Mg3IrO6 (magnesium iridium oxide) (R-3) by HSE → hole mass in the heaviest direction 5.8 m_e, hole density of states mass 9.3 m_e, effective density of valence states at 300 K 7.1e+20 per cm³